Computed values

With r²SCAN, we obtain for CsBe₄(BO₃)₃ in Pnma, orthorhombic an isochoric heat capacity C_V at T = 50 K of 31 J/(mol K), an isochoric heat capacity C_V at T = 100 K of 75 J/(mol K), an isochoric heat capacity C_V at T = 200 K of 160 J/(mol K), an isochoric heat capacity C_V at T = 298 K of 230 J/(mol K), an isochoric heat capacity C_V at T = 600 K of 342 J/(mol K) and an isochoric heat capacity C_V at T = 1000 K of 389 J/(mol K).

Calculations on intermetallic Mg₃TaPt₄ in P4/mmm, tetragonal with r²SCAN yield an energy above the convex hull of 15 meV/atom, an E_coh of 5.32 eV/atom, a DOS at the Fermi level of 0.35 per eV per atom, a bare Sommerfeld coefficient of 6.56 mJ/(mol K²), a volumetric mass density of 13.69 g/cc and a formation energy per atom including spin-orbit coupling of -0.815 eV/atom.

With harmonic phonons in HSE06 (as a correction to r2SCAN's), we obtain for the strontium rhodium oxide SrRh₂O₄ in P2/c, monoclinic a vibrational contribution to the entropy at T = 298 K at the HSE06 level of 126.7 J/(mol K), a harmonic vibrational specific heat C_v at T = 298 K calculated with HSE06 of 130.2 J/(mol K), an ω_upper/ω_lower of the lowest phonon gap (HSE06, 1 if none) of 1.15, a highest zone-centre mode wavenumber from HSE06 neglecting LO/TO splitting of 641 1/cm, a frequency of the most unstable phonon mode in HSE06 (negative, or 0 if all modes are stable) of 0 1/cm and a lowest ω_opt(Γ) from HSE06 (< 0 if imaginary) of 95 1/cm.

Calculations on a (112̄0)-oriented film of CuO₂Br (about 9 Å thick (on the ordered crystal's own axes)) with PBEsol+DMFT yield an electronic specific-heat coefficient γ of 17.612 mJ/(mol K²).

With PBEsol+DMFT, we obtain for VP2 in C2/m an electronic specific-heat coefficient γ of 0.978 mJ/(mol K²).

With r²SCAN, we obtain for titanium carbosilicide (Ti3SiC2) in P6₃/mmc, hexagonal a gravimetric heat capacity (T = 300 K) of 0.581 J/(g K) and an electronic contribution to the heat capacity of 1.2 J/(mol K).

Calculations on InAl2Sb3 in Pmn21 with r²SCAN yield a frequency of the lowest Γ-point optical mode (negative values denote imaginary frequencies) of 38.41 1/cm, an average linear CTE at 300 K of 4.602 ppm/°C, a Gruneisen gamma at 300 K of 0.577, a heat capacity at constant pressure (300 K) of 139.68 J/(mol K) and a S at 298.15 K of 217.98 J/(mol K).

With r²SCAN, we obtain for Zr₅C₃As₂ in R3̄m, rhombohedral an energy above the convex hull of 16 meV/atom, an E_coh of 6.82 eV/atom, a DOS at the Fermi level of 0.39 per eV per atom, a bare Sommerfeld coefficient of 9.3 mJ/(mol K²) and a volumetric mass density of 6.76 g/cc.

Calculations on magnesium metagermanate ilmenite (MgGeO3) with a learned potential, harmonic, at constant volume, on a structure that the potential relaxed and DFT didn't yield a constant-volume heat capacity C_V at 298 K (MLIP, harmonic approximation) of 86.0 J/(mol K).

With r²SCAN, we obtain for intermetallic Ni₂ZnGa₂ in P3̄m1, trigonal an energy above the convex hull of 29 meV/atom, an E_coh of 3.64 eV/atom, a DOS at the Fermi level of 0.36 per eV per atom, a bare Sommerfeld coefficient of 4.30 mJ/(mol K²) and a volumetric mass density of 7.93 g/cc.

Calculations on the strontium palladium selenide SrPd₃Se₄ in Pm3̄n, cubic with r²SCAN yield an energy above the convex hull of 68 meV/atom, an E_coh of 3.84 eV/atom, a DOS at the Fermi level of 0.06 per eV per atom, a bare Sommerfeld coefficient of 1.04 mJ/(mol K²) and a volumetric mass density of 6.79 g/cc.

With r2SCAN, harmonic, we obtain for AlGe in P-1 an upper-to-lower edge frequency ratio of the lowest phonon band gap (r2SCAN, 1 if no gap) of 1.21, a zero-point energy (ZPE) calculated with r2SCAN of 37.7 meV/atom and a vibrational entropy S_vib at 298 K (r2SCAN) of 62.6 J/(mol K).

With r²SCAN, we obtain for intermetallic RhPt₂Zn in Cmmm, orthorhombic an energy above the convex hull of 0.0 meV/atom, an E_coh of 4.91 eV/atom, a DOS at the Fermi level of 0.73 per eV per atom, a bare Sommerfeld coefficient of 6.88 mJ/(mol K²), a volumetric mass density of 16.15 g/cc and a formation energy per atom including spin-orbit coupling of -0.331 eV/atom.

With r²SCAN, we obtain for intermetallic Zr₄AuGa₃ in Pmm2, orthorhombic an energy above the convex hull of 47 meV/atom, an E_coh of 4.98 eV/atom, a DOS at the Fermi level of 0.79 per eV per atom, a bare Sommerfeld coefficient of 14.88 mJ/(mol K²), a volumetric mass density of 8.14 g/cc and a formation energy per atom including spin-orbit coupling of -0.664 eV/atom.

Calculations on Ti₄InSiC₂ in P6̄m2, hexagonal with r²SCAN yield an energy above the convex hull of 44 meV/atom, an E_coh of 5.95 eV/atom, a DOS at the Fermi level of 0.37 per eV per atom, a bare Sommerfeld coefficient of 7.04 mJ/(mol K²) and a volumetric mass density of 5.34 g/cc.

Calculations on Y₄SiAs₂S in P2/m, monoclinic with r²SCAN yield an energy above the convex hull of 35 meV/atom, an E_coh of 5.43 eV/atom, a DOS at the Fermi level of 0.12 per eV per atom, a bare Sommerfeld coefficient of 2.24 mJ/(mol K²) and a volumetric mass density of 4.89 g/cc.